DFT results

formula	space group	system	theory	remark	result
Zr3Hf on amorphous HfSiO4	-	-	r2SCAN with HSE06 band edges	a learned potential made the glass; doubtful	hole barrier 4.803 eV
C7H10N2	P2_1/c	-	r2SCAN+rVV10	-	energy above hull 105 meV/atom; cohesive energy 4.69 eV/atom; density 1.24 g/cm³
SrMgCd2F8	P2/m	-	r2SCAN meta-GGA	-	field gradient Vzz (Sr) 10.2 ×10²¹ V/m²; field gradient's asymmetry (Sr) 0.33; quadrupole coupling size (Sr) 74.9 MHz; highest NQR line (Sr) 12.4 MHz; field gradient Vzz (Mg) 0.55 ×10²¹ V/m²; field gradient's asymmetry (Mg) 0.71
Nb5Se2	I4/mmm	(001) surface	r2SCAN+rVV10	-	work function 4.14 eV
sørensenite (Na4Be2SnSi6O18·2H2O)	-	(100) face, top layer a half-occupied layer of Be, then 2 O	r2SCAN meta-GGA	-	tensile surface stress averaged over directions -0.3 N/m
C5H4N2O7U	P2_1/c	-	HSE06 hybrid DFT	-	calculated band gap 4.22 eV
CaFr2Br2Cl2	I4/mmm	-	r2SCAN+rVV10	-	electron density of states mass 0.35 m_e; effective density of conduction states at 300 K 5.2e+18 per cm³; distance to the next conduction band 0.48 eV; hole mass 3.1 m_e; hole density of states mass 6.0 m_e; effective density of valence states at 300 K 3.7e+20 per cm³
2H-molybdenum disulfide	-	substitutional Re on the Mo site	HSE06 hybrid DFT	the donor level of Re_Mo is probably too deep; at or just beyond a band edge in HSE06	transition level above valence band (0/-1) 1.45 eV; transition level below conduction band (0/-1) -0.01 eV